According to GGA-PBE, rutile SnO2 in P42/mnm (ε_biax = -1.5% in the (001) plane) has a calculated E_g of 0.9 eV. When unstrained SnO2 (P42/mnm) is measured, the band gap is 3.5 eV (approximate). According to r²SCAN, intermetallic Fe2RhPd in I4/mmm has a formation energy per atom of -0.1 eV atom⁻¹. At the r2SCAN+rVV10, against HSE06's band edges level, a Sb_Te center in Te2O3F2 in P-1 shows a distance of the deepest charge transition level from the closer band edge of 1.63 eV, a donor ionization energy of 3.03 eV and an acceptor energy level E_A measured from the top of the valence band of 1.63 eV. At the DD-r2SCANH with spin-orbit coupling level, ferroelectric LiNbO3 shows a calculated E_g of 5.7 eV. As measured, LiNbO3 (R3c) has an optical gap of 3.78 eV. According to VASP (HSE06 on PBE+U geometries), the Hg defect in 1e17 cm⁻³ doped Ga21In15N36 of thickness 400 nm has an open-circuit voltage of 1.50 V. At the GGA-PBE level, the barium lanthanum scandium oxide BaLaScO4 in Cmc21 shows a net spin moment of 0.0 μB per atom. According to r2SCAN+rVV10, CsNa2BP2 in I4/mmm has an energy relative to competing phases of -8 meV/atom. According to r2SCAN+rVV10, the rubidium sodium arsenide RbNa5As2 in P-3m1 has a D_calc of 2.64 g cm⁻³, an energy relative to competing phases of 34 meV/atom and a cohesive energy per atom of 2.07 eV atom⁻¹. According to HSE06, of the electrons alone, at long wavelengths, YAgO2 in R-3m has a birefringence of 0.050 and a refraction index of 2.046. According to r2SCAN+rVV10, the lithium thallium chloride LiTl3Cl6 in P21/c has a formation energy per atom of -1.3 eV atom⁻¹. At the r2SCAN+D3(BJ) level, Zr2TiSe6 in C2/m shows a length of lattice vector a of 13.83 Å, a b of 3.711 Å and a length of lattice vector c of 8.864 Å. At the GGA-PBEsol level, the (11-20) surface of Nb2CN in R-3m (4.7 Å film) shows a vacuum work function of 4.0 eV. According to r²SCAN, Ru2GaAl2 in I4/mmm has a D_calc of 7.97 g cm⁻³, an energy relative to competing phases of 40 meV/atom, a cohesive energy per atom of 5.14 eV atom⁻¹ and an electronic DOS g(E_F) of 0.23 per eV per atom. At the r2SCAN+U level, the manganese vanadium oxide Mn2VO6 in P1 shows a calculated E_g^dir of 1.23 eV. According to r²SCAN, the sodium dysprosium titanium oxide NaDyTi2O6 in R3 (remark: 4f moments left out) has a net spin moment of 0.0 μB per atom. At the r²SCAN level, intermetallic BaPd2Sn2 in P4/nmm shows a net spin moment of 0.0 μB per atom. According to PET-OMat-S (machine-learned potential), the hafnium titanium carbide HfTiC2 in P4/mmm (remark: without LO-TO splitting) has a top zone-centre optical mode of 632 cm-1. According to r²SCAN, Sm2MoSiO8 in P-1 (non-spin-polarized) has a cell volume per atom of 12 Å^3/atom. According to r2SCAN+D4, averaged at 300 K, the bismuth bromide BiBr3 in C2/m has an average hole effective mass of 2.35 m_0. According to r²SCAN, the platinum silver boride Pt2AgB in P-6m2 has a calculated E_g of 0.0 eV. At the r²SCAN level, the strontium magnesium manganese oxide SrMgMn2O4 in I-42m shows a current spin polarization along the optimal direction of 0.0 %, a largest altermagnetic splitting between spin-up and spin-down bands of 0.00 eV, a mean altermagnetic band splitting of 0.000 eV and an energy gain of the most stable altermagnetic configuration over the lowest non-altermagnetic one of -9.8 meV per magnetic atom. According to r²SCAN, elpasolite Rb2NaScF6 has a centroid of the occupied Rb p-projected density of states of -6.62 eV. At the HSE06+D3 level, NbO2I in Pnma shows a cell volume per atom of 19 Å^3/atom. According to GGA-PBEsol, Zr2CB in P-3m1 has a wavenumber of the lowest-lying optical phonon at the Brillouin zone centre (negative if imaginary) of 217.7 cm-1.